First-principles data

Task: estimate the EAM (force field) result for MgZrNi2 in P42/mmc.
Answer: cell volume V 261.3 Å³ and number of atoms in the cell 16

Q: What does r²SCAN+rVV10 give for La6Rh3Pd in P2_1/m, #11?
A: The cell volume V (20 atoms) is 570.8 Å³ and the volume per atom is 28.54 Å³.

Q: What does Stillinger-Weber (force field) give for Cd2SSe in R3m, #160?
A: The cell volume V (hexagonal axes) is 629.5 Å³ and the number of formula units Z is 6.

Task: estimate the MACE-MPA-0 (machine-learned potential) result for Ag3AuHg4S4 in P-1, #2.
Answer: cell volume V (12 atoms) 315.5 Å³

Q: What does SevenNet-l3i5 (machine-learned potential) give for Pd4ZnO8 in R-3m?
A: The cell volume V (hexagonal axes, Z = 3) is 502.3 Å³.

Task: estimate the CHGNet 0.3.0 (machine-learned potential) result for Ni2MnGa in I4/mmm, #139.
Answer: cell volume V 97.40 Å³ and number of formula units Z 2

Task: estimate the r²SCAN result for MgPH in C2, #5.
Answer: cell volume V (12 atoms) 207.5 Å³ and volume per atom 17.29 Å³

Q: What does rev-vdW-DF2 give for TlOCN in Ima2, #46?
A: The cell volume V (16 atoms) is 283.7 Å³.

Q: What does MACE-MPA-0 (machine-learned potential) give for GeTi2SnO8 in R3m?
A: The cell volume V (hexagonal axes) is 906.4 Å³ and the number of atoms in the cell is 36.

Q: What does rev-vdW-DF2 give for Li2MgZnH6 in R3, #146?
A: The cell volume V (hexagonal axes) is 272.6 Å³ and the number of formula units Z is 3.

Task: estimate the PET-OMat-S (machine-learned potential) result for Sc2InAl2N5 in C2/m, #12.
Answer: cell volume V 213.1 Å³ and number of atoms in the cell 20

Task: estimate the r²SCAN result for LaAu2InAl in P4/nmm, #129.
Answer: cell volume V 223.3 Å³ and number of formula units Z 2

Task: estimate the r²SCAN result for CoSi2 (cobalt disilicide) in I4/mcm, #140.
Answer: cell volume V 141.9 Å³ and number of formula units Z 4

Task: estimate the MACE-MPA-0 (machine-learned potential) result for Ru2VCr2N5 in R3m, #160.
Answer: cell volume V (hexagonal axes, Z = 3) 278.7 Å³

Q: What does PBE+U give for SrCaNi4O8 in Pmmn, #59?
A: The cell volume V is 338.2 Å³, the number of atoms in the cell is 28 and the volume per atom is 12.08 Å³.

Q: What does r²SCAN give for V3Al in Cmmm, #65?
A: The cell volume V is 109.6 Å³, the number of atoms in the cell is 8 and the volume per atom is 13.71 Å³.